First-principles data

Ag4La3O4S4Sb (space group I4mm) was studied in r²SCAN, where its cell volume V equals 586.9 Å³ and its number of formula units Z equals 2. Within GGA-PBE, SSeSn3Te (space group Cm) is found to have a cell volume of 356.6 Å³, a number of formula units Z of 2 and a volume per atom of 29.72 Å³. Au6Ba2CuGa (space group R-3m) was studied in r²SCAN, where its cell volume V (hexagonal axes, 30 atoms) equals 721.5 Å³ and its volume per atom equals 24.05 Å³. ordered Mg0.5Zn0.5S (space group R3m) was studied in PET-OMAD-S (machine-learned potential), where its unit cell volume (hexagonal axes) equals 250.1 Å³, its number of atoms in the cell equals 12 and its volume per atom equals 20.84 Å³. CuLiS2Se2SnZn (space group P1) was studied in r²SCAN, where its unit cell volume equals 175.9 Å³ and its number of formula units Z equals 1. Cr5Ir (space group P4/mmm) was studied in SevenNet-l3i5 (machine-learned potential), where its unit cell volume (6 atoms) equals 73.91 Å³ and its volume per atom equals 12.32 Å³. Within r2SCAN+D4, BrOSb (space group Pnma) is found to have a conventional cell volume (Z = 4) of 301.2 Å³. CsI3K2 (space group I4/mmm) was studied in HSEsol, where its cell volume (Z = 2) equals 578.5 Å³. Within DFT-LDA, NaNbSSe (space group P-6m2) is found to have a unit cell volume (8 atoms) of 144.5 Å³. O6TeW (space group Pmma) was studied in rev-vdW-DF2, where its conventional cell volume (Z = 2) equals 197.1 Å³. C6H7N5O4S (space group P-1) was studied in r2SCAN+rVV10, where its unit cell volume (Z = 2) equals 449.4 Å³. Within GGA-PBEsol, Co2Ge3W (space group P-4m2) is found to have a cell volume (6 atoms) of 87.13 Å³. Ge3Si (space group Cm) was studied in GGA-PBE, where its unit cell volume equals 183.0 Å³ and its number of formula units Z equals 2. NaSrPaZrO6 (space group Pc) was studied in r²SCAN, where its cell volume (Z = 2) equals 287.0 Å³. Within PET-OMat-S (machine-learned potential), C5GeSn2 (space group P3m1) is found to have a unit cell volume (Z = 2) of 207.1 Å³. Within HSE, Ga5LuNi (space group P4/mmm) is found to have a volume of the unit cell of 118.1 Å³, a number of atoms in the cell of 7 and a volume per atom of 16.87 Å³. h-Al2Ti was studied in HSE, where its unit cell volume equals 188.2 Å³ and its number of formula units Z equals 4. ordered Mg0.75Zn0.25Ga3 (space group P4/mmm) was studied in r²SCAN, where its cell volume V (16 atoms) equals 281.6 Å³. Within GGA-PBEsol, GaAl4As5 (space group I-4) is found to have a volume of the unit cell of 456.2 Å³ and a number of formula units Z of 2. In2Ga3BAs6 (space group Pmm2) was studied in PBE0+SOC, where its unit cell volume (Z = 1) equals 274.4 Å³. Within PET-OMat-S (machine-learned potential), Nb2TaN3 (space group I4/mmm) is found to have a cell volume V (Z = 2) of 132.7 Å³. Within PET-OMat-S (machine-learned potential), Cd4S3Se (space group P-43m) is found to have a unit cell volume of 216.4 Å³ and a number of formula units Z of 1. YIn2GaN4 (space group I4/mmm) was studied in r²SCAN, where its unit cell volume equals 199.5 Å³, its number of atoms in the cell equals 16 and its volume per atom equals 12.47 Å³. Within PBE+D3(BJ), GaO2Se2V (space group P-6m2) is found to have a unit cell volume (6 atoms) of 89.76 Å³.